In<sub>3</sub>Mg<sub>2</sub>Sr<sub>2</sub> (Cmcm); DFT-r2SCAN; shear modulus G 20.8 GPa; modulus of elasticity in tension 52.5 GPa; Poisson ratio 0.26; calculated density 4.49 g/cm3; bulk modulus (K) 36.1 GPa; Ranganathan–Ostoja-Starzewski anisotropy index 0.62
OSc<sub>3</sub>Zr (Cm); DFT-PBEsol; shear modulus G 48 GPa; modulus of elasticity in tension 123 GPa
CuMnO<sub>4</sub>V (Cmcm); r2SCAN+U+rVV10; shear modulus G 44 GPa; modulus of elasticity in tension 118 GPa
C<sub>2</sub>H<sub>6</sub>N<sub>2</sub>S (P-1); r2SCAN+rVV10; shear modulus G 5.6 GPa; modulus of elasticity in tension 14.6 GPa; Poisson ratio 0.30; calculated density 1.42 g/cm3; bulk modulus (K) 11.5 GPa; Ranganathan–Ostoja-Starzewski anisotropy index 3.5
Co<sub>3</sub>Se<sub>8</sub> (R-3); DFT-r2SCAN; shear modulus G 54.3 GPa; modulus of elasticity in tension 133 GPa; Poisson ratio 0.23; calculated density 6.73 g/cm3; bulk modulus (K) 81.4 GPa; Ranganathan–Ostoja-Starzewski anisotropy index 0.18
Ba3Ge4Si2 (C2/m); DFT-r2SCAN; shear modulus G 28.3 GPa; modulus of elasticity in tension 69.8 GPa; Poisson ratio 0.23; calculated density 4.97 g/cm3; bulk modulus (K) 42.6 GPa; Ranganathan–Ostoja-Starzewski anisotropy index 0.31
AgAuSr (P-6m2); DFT-r2SCAN; shear modulus G 18.3 GPa; modulus of elasticity in tension 49.0 GPa; Poisson ratio 0.34; calculated density 8.39 g/cm3; bulk modulus (K) 44.9 GPa; Ranganathan–Ostoja-Starzewski anisotropy index 0.65
Au<sub>4</sub>O<sub>5</sub>Sb<sub>2</sub> (Pnna); DFT-r2SCAN; shear modulus G 22 GPa; modulus of elasticity in tension 56 GPa
AlO<sub>6</sub>SbTi (Pnc2); DFT-r2SCAN; shear modulus G 118 GPa; modulus of elasticity in tension 302 GPa
AgCTi<sub>2</sub> (R-3m); DFT-r2SCAN; shear modulus G 74.3 GPa; modulus of elasticity in tension 188 GPa; Poisson ratio 0.26; calculated density 6.33 g/cm3; bulk modulus (K) 131 GPa; Ranganathan–Ostoja-Starzewski anisotropy index 1.2
Mn<sub>10</sub>Pb<sub>3</sub>Sn<sub>3</sub> (P-62m); DFT-r2SCAN; shear modulus G 18 GPa; modulus of elasticity in tension 47 GPa
AlBa<sub>3</sub>ClS<sub>4</sub> (Pnma); r2SCAN+rVV10; shear modulus G 23.0 GPa; modulus of elasticity in tension 59.3 GPa; Poisson ratio 0.29; calculated density 4.06 g/cm3; bulk modulus (K) 45.7 GPa; Ranganathan–Ostoja-Starzewski anisotropy index 0.15
AlInMnTe<sub>4</sub> (I-4); r2SCAN+rVV10; shear modulus G 15.1 GPa; modulus of elasticity in tension 38.7 GPa; Poisson ratio 0.28; calculated density 5.06 g/cm3; bulk modulus (K) 29.8 GPa; Ranganathan–Ostoja-Starzewski anisotropy index 1.0
Co<sub>2</sub>SiY<sub>5</sub> (I4/mcm); DFT-r2SCAN; shear modulus G 28.7 GPa; modulus of elasticity in tension 74.7 GPa; Poisson ratio 0.30; calculated density 5.20 g/cm3; bulk modulus (K) 62.6 GPa; Ranganathan–Ostoja-Starzewski anisotropy index 1.1
LaAg4Al (Cmmm); DFT-r2SCAN; shear modulus G 35.1 GPa; modulus of elasticity in tension 92.9 GPa; Poisson ratio 0.32; calculated density 8.01 g/cm3; bulk modulus (K) 87.1 GPa; Ranganathan–Ostoja-Starzewski anisotropy index 0.05
CoHfIn (Cmcm); DFT-r2SCAN; shear modulus G 50.8 GPa; modulus of elasticity in tension 130 GPa; Poisson ratio 0.28; calculated density 10.7 g/cm3; bulk modulus (K) 99.4 GPa; Ranganathan–Ostoja-Starzewski anisotropy index 0.24
B1 cadmium monoxide; DFT-r2SCAN; shear modulus G 53.5 GPa; modulus of elasticity in tension 143 GPa; Poisson ratio 0.34; calculated density 8.18 g/cm3; bulk modulus (K) 149 GPa; Ranganathan–Ostoja-Starzewski anisotropy index 0.00 [experimental value: density = 8150 kg/m³ (cubic, 298 K), bulk modulus = 140 GPa]
In<sub>4</sub>IrPtSc<sub>2</sub> (Amm2); DFT-r2SCAN; shear modulus G 35.6 GPa; modulus of elasticity in tension 95.4 GPa; Poisson ratio 0.34; calculated density 9.46 g/cm3; bulk modulus (K) 99.0 GPa; Ranganathan–Ostoja-Starzewski anisotropy index 2.1
rock-salt CaO (Fm-3m); r2SCAN+U; shear modulus G 82 GPa; modulus of elasticity in tension 200 GPa [experimental value: shear modulus = 81.12 GPa (rock salt, 298 K, Hill average of single-crystal constants, pulse ultrasonics), Young's modulus = 200 GPa (ceramic)]
Ba6NiAg (P-31c); DFT-r2SCAN; shear modulus G 6.2 GPa; modulus of elasticity in tension 15.9 GPa; Poisson ratio 0.27; calculated density 3.94 g/cm3; bulk modulus (K) 11.7 GPa; Ranganathan–Ostoja-Starzewski anisotropy index 0.61
AsCHf<sub>2</sub> (P6<sub>3</sub>/mmc); DFT-r2SCAN; shear modulus G 120 GPa; modulus of elasticity in tension 295 GPa; Poisson ratio 0.23; calculated density 11.6 g/cm3; bulk modulus (K) 180 GPa; Ranganathan–Ostoja-Starzewski anisotropy index 0.25
AsRbTb<sub>2</sub>Te<sub>2</sub> (P-3m1); r2SCAN+rVV10; shear modulus G 28 GPa; modulus of elasticity in tension 70 GPa
B<sub>4</sub>OsTm (Pbam); DFT-r2SCAN; shear modulus G 196 GPa; modulus of elasticity in tension 467 GPa; Poisson ratio 0.19; calculated density 11.2 g/cm3; bulk modulus (K) 252 GPa; Ranganathan–Ostoja-Starzewski anisotropy index 0.06
K<sub>3</sub>O<sub>6</sub>Sb<sub>2</sub>Y (P-3m1); DFT-r2SCAN; shear modulus G 30 GPa; modulus of elasticity in tension 73 GPa
Si<sub>17</sub>Y<sub>10</sub> (Imm2); DFT-r2SCAN; shear modulus G 66.2 GPa; modulus of elasticity in tension 159 GPa; Poisson ratio 0.20; calculated density 4.23 g/cm3; bulk modulus (K) 88.8 GPa; Ranganathan–Ostoja-Starzewski anisotropy index 0.30
Ba<sub>2</sub>S<sub>4</sub>Ti (P2<sub>1</sub>/m); r2SCAN+rVV10; shear modulus G 16.1 GPa; modulus of elasticity in tension 41.7 GPa; Poisson ratio 0.29; calculated density 3.84 g/cm3; bulk modulus (K) 30.9 GPa; Ranganathan–Ostoja-Starzewski anisotropy index 2.1
Mn<sub>12</sub>P<sub>7</sub>Th<sub>2</sub> (P-6); DFT-r2SCAN; shear modulus G 77.1 GPa; modulus of elasticity in tension 182 GPa; Poisson ratio 0.18; calculated density 7.28 g/cm3; bulk modulus (K) 95.4 GPa; Ranganathan–Ostoja-Starzewski anisotropy index 0.10
AsMgNa (P4/nmm); r2SCAN+rVV10; shear modulus G 23 GPa; modulus of elasticity in tension 58 GPa
Ga<sub>5</sub>PSb<sub>4</sub> (I-4); DFT-r2SCAN; shear modulus G 38 GPa; modulus of elasticity in tension 95 GPa
Ag<sub>3</sub>BiMg<sub>4</sub> (R-3m); DFT-r2SCAN; shear modulus G 18.3 GPa; modulus of elasticity in tension 49.2 GPa; Poisson ratio 0.35; calculated density 6.35 g/cm3; bulk modulus (K) 53.0 GPa; Ranganathan–Ostoja-Starzewski anisotropy index 3.3
Ca3Au4In2Ga2 (P-3m1); DFT-r2SCAN; shear modulus G 23.2 GPa; modulus of elasticity in tension 62.0 GPa; Poisson ratio 0.33; calculated density 8.46 g/cm3; bulk modulus (K) 59.3 GPa; Ranganathan–Ostoja-Starzewski anisotropy index 0.48
Fe<sub>3</sub>W<sub>4</sub> (P6/mmm); DFT-r2SCAN; shear modulus G 98.0 GPa; modulus of elasticity in tension 261 GPa; Poisson ratio 0.33; calculated density 15.5 g/cm3; bulk modulus (K) 256 GPa; Ranganathan–Ostoja-Starzewski anisotropy index 0.75